DFT results

Sn₃Pb₃S₄Se₂ in P1̄ / HISS (remark: doubtful: the cell's symmetry or starting geometry may have kept it from a lower structure) / calculated widest gap in the density of states around EF: 0.372 eV / calculated HOMO-LUMO energy gap ΔEHL: 0.372 eV
CuInBrI3 in P1, Cl substituting for I (site 3 of 3), 1 in 15 / HSE06 / calculated widest gap in the density of states around EF: 2.835 eV / calculated HOMO-LUMO energy gap ΔEHL: 2.835 eV
ZrHf₂S₄Se₂ in P3m1 / DSH / calculated widest gap in the density of states around EF: 1.476 eV / calculated HOMO-LUMO energy gap ΔEHL: 1.476 eV
InAlS2 in Pnma, Pb substituting for In, 25% Pb / HSE06 / calculated widest gap in the density of states around EF: 0.437 eV / calculated HOMO-LUMO energy gap ΔEHL: 0.000 eV
SnN2 in Pa-3 / CAM-B3LYP / calculated widest gap in the density of states around EF: 5.372 eV / calculated HOMO-LUMO energy gap ΔEHL: 5.372 eV
Cd₈S₅Te₃ in Cm, neutral S monovacancy (VS) (site 2 of 5), 32-atom supercell / rev-vdW-DF2 / calculated widest gap in the density of states around EF: 0.328 eV / calculated HOMO-LUMO energy gap ΔEHL: 0.328 eV
KB3H8 in P21/m, Zn substituting for B (4-fold site), 16.7% Zn / GW (G0W0@HSE06) / calculated widest gap in the density of states around EF: 3.822 eV / calculated HOMO-LUMO energy gap ΔEHL: 3.113 eV
SnHfZn₄O₈ in P2/m, neutral O monovacancy (VO) (next to 1 Sn and 2 Zn), 28-atom supercell / r2SCAN / calculated widest gap in the density of states around EF: 2.179 eV / calculated HOMO-LUMO energy gap ΔEHL: 2.179 eV
Al₂GaP₂As in Cm / DD-RSH-CAM / calculated widest gap in the density of states around EF: 2.300 eV / calculated HOMO-LUMO energy gap ΔEHL: 2.300 eV
juangodoyite CuNa₂C₂O₆, Na-site Mg (MgNa), 1 of 8 replaced / HSE12s (remark: doubtful) / calculated widest gap in the density of states around EF: 1.391 eV
ZnS in Cm, C substituting for S (site 4 of 5), 1 in 20 / DD-RSH-CAM / calculated widest gap in the density of states around EF: 2.136 eV / calculated HOMO-LUMO energy gap ΔEHL: 0.000 eV / net spin magnetization integrated over the cell: 2 μ_B / maximum atom-resolved spin moment: 0.722 μ_B [experiment: undoped ZnS (sphalerite, F-43m): band gap 3.54 eV (298 K)]
wolframite nickel tungsten oxide / vdW-DF-C09 (remark: not the ground state) / calculated widest gap in the density of states around EF: 0.406 eV / calculated HOMO-LUMO energy gap ΔEHL: 0.406 eV [experiment: band gap 2.97 eV (wolframite)]